Simulation summary

We ran SevenNet-l3i5 (machine-learned potential) on FeMnNi3Pt3 (No. 99) and found that its unit cell volume is 105.7 Å³ and its number of formula units Z is 1.

We ran N12 on CaMoO6Pb2 (No. 12) and found that its unit cell volume is 278.0 Å³, its number of formula units Z is 2 and its volume per atom is 13.90 Å³.

When ReS4W (No. 187) is calculated with rev-vdW-DF2, the unit cell volume (Z = 1) is 107.0 Å³ and the volume per atom is 17.84 Å³.

When InN3SnZn (No. 8) is calculated with r2SCANh, the unit cell volume is 168.7 Å³ and the number of formula units Z is 2.

When GaHfTc4 (No. 65) is calculated with r²SCAN, the unit cell volume is 180.8 Å³ and the number of atoms in the cell is 12.

We ran r²SCAN on SrNb4O10 (P1) and found that its unit cell volume is 189.9 Å³ and its number of formula units Z is 1.

We ran GGA-PBEsol on MgS4Zn3 (No. 156) and found that its unit cell volume is 160.3 Å³ and its number of formula units Z is 1.

When BaAc3Fe4O12 (Amm2) is calculated with r2SCAN+U, the unit cell volume (Z = 2) is 503.6 Å³.